Simulation summary

| formula | space group | theory | remark | result |
|---|---|---|---|---|
| CdFe2O4 | No. 141 | r2SCAN | - | magnetic moment 0.00 μB/formula unit |
| SrTi(BO3)2 | No. 148 | r2SCAN+rVV10 | - | magnetic moment per formula unit 0.00 μB |
| MnFe3 | Pm-3m | LDA | doubtful | magnetic moment per formula unit 0.69 μB |
| C15 LaCo2 | - | PBEsol+SOC | another spin order may be lower | net moment 1.20 μB/formula unit |
| WCoPt | Imm2 | r2SCAN | - | total magnetic moment 0.00 μB/formula unit |
| K2TaRuO6 | Fm-3m | TM | not the ground state; doubtful: the cells may be in different spin or electronic states, so their differences needn't come from the stated change | total magnetic moment 2.11 μB/formula unit |
| FeB | No. 63 | r2SCAN+rVV10 | - | net magnetisation 1.90 μB per formula unit |
| monoclinic Ag2Mo2O7 | No. 14 | r2SCAN | - | net magnetic moment 0.00 μB per formula unit |
| HgWO4 | No. 15 | r2SCAN | - | total magnetic moment 0.00 μB per formula unit |
| Ba2CuTeO6 | C2/m | r2SCAN+D3 | in its own antiferromagnetic order | magnetic moment per formula unit 0.00 μB |
| TaNbAuN | No. 63 | r2SCAN | - | magnetic moment 0.00 μB per formula unit |
| Mn3In2Al | No. 10 | PBEsol | another spin order may be lower | magnetic moment 7.78 μB per formula unit |
| MgFeGe | P4/nmm | PBE | - | total spin moment 0.00 μB per formula unit |
| TaVO4 | No. 10 | PBE | not the ground state | total spin moment 0.00 μB per formula unit |
| Sb2O3F3 | No. 155 | r2SCAN+rVV10 | - | total magnetic moment 0.00 μB/formula unit |
| Mg5B2 | Cmmm | r2SCAN | - | net moment 0.00 μB/formula unit |